DFT results

orthorhombic fluorosulfonyl azide (N3SO2F) (space group P212121, orthorhombic) was studied in r2SCAN+rVV10, where its G equals 4 GPa and its E-modulus equals 10 GPa.
monoclinic Tl3IrF7 (space group Cm, monoclinic) was studied in r2SCAN+rVV10, where its F 2p orbital occupancy per atom equals 5.5 and its fluorine 2p band centre (filled states only, valence band top at zero) equals -4.68 eV.
orthorhombic rhodium trifluoride (RhF3) (space group Pnma, orthorhombic) was studied in r²SCAN, where its hole effective mass along the b axis equals 2.7 m0, its a-axis hole mass m_h,a equals 3.5 m0 and its effective hole mass along the crystallographic c axis equals 4.1 m0.
Within r2SCAN+rVV10, BaCuTe2 (space group P4/nmm) is found to have a DOS(E_F) (with SOC) of 0.19 per eV per atom.
monoclinic C13H8Cl2O (space group C2/c, monoclinic) was studied in r2SCAN+rVV10, where its distance between the nearest carbon and hydrogen atoms equals 1.08 Å, its distance between the nearest carbon and oxygen atoms equals 1.23 Å, its d_NN(C–C) equals 1.38 Å and its distance between the nearest carbon and chlorine atoms equals 1.73 Å.
HoTmO2(OH)2 (space group Pm) was studied in r²SCAN (remark: 4f levels left out), where its distance to the convex hull equals 1 meV atom⁻¹ and its volumetric mass density equals 7.85 g/cm^3.
TiIrGe (space group P-6m2) was studied in SevenNet-l3i5 (machine-learned potential), where its frequency of the lowest Γ-point optical mode (negative values denote imaginary frequencies) equals -84.49 cm⁻¹.
Within HSE06 + SOC, free holes in chalcopyrite copper gallium disulfide is found to have a (PF/τ)_max (300 K, abs(S) ≥ 100 μV/K) of 15 ×10¹⁰ W/(m K² s).